1. BaGaRh2 in R-3m, #166: HSE06 density of states within about 0.2 eV of the Fermi level 0.452 states/eV per atom, mean Fermi velocity 5.403 10⁵ m/s
2. F6SbZn in R-3, #148: r2SCAN reflectance (450 nm) 5 %, reflectance (550 nm) 3 %, reflectance (633 nm) 2 %, reflectance (650 nm) 1 %
3. monoclinic InSe in C2/m, #12, In vacancy (V_{In}), in the growth that favours it most: r²SCAN+rVV10 with HSE06 band edges (remark: further charges may be stable) formation energy with Fermi level at valence band top (charge +3) 2.53 eV, formation energy with Fermi level at valence band top (charge +2) 3.03 eV, formation energy with Fermi level at valence band top (charge +1) 2.64 eV, formation energy with Fermi level at valence band top (charge 0) 2.96 eV, formation energy with Fermi level at valence band top (charge -1) 3.32 eV, formation energy with Fermi level at valence band top (charge -2) 3.94 eV
4. LaNiSn2 in Cmcm, (001) surface, ending in LaNiSn2 over LaNiSn2: r2SCAN tensile surface stress averaged over directions 2.1 N/m